Simulation summary

[r²SCAN with spin–orbit coupling] Zn2SeS (R3m, No. 160), n-type carriers: 600 K Seebeck coefficient when doped to 1e+18 carriers per cubic centimeter = -357 μV/K, 600 K Seebeck coefficient when doped to 1e+19 carriers per cubic centimeter = -173 μV/K, 600 K Seebeck coefficient when doped to 1e+20 carriers per cubic centimeter = -54 μV/K
[r2SCAN meta-GGA] Pd6SbAs2 (C2/m, No. 12): volume per atom = 16.4 Å³ per atom
[r²SCAN+U] CaLaFeWO6 (P1): stiffness coefficient c24 = 0.6 GPa, stiffness coefficient c25 = 1.8 GPa, stiffness coefficient c26 = 11.4 GPa, stiffness coefficient c34 = 0.4 GPa, stiffness coefficient c35 = -3.0 GPa, stiffness coefficient c36 = 5.6 GPa
[HSE06 hybrid DFT] V2O5 (Cmcm), interstitial Li: charge-state transition level (0/+) referenced to the VBM = 2.94 eV, charge-state transition level (0/+) under the CBM = 0.76 eV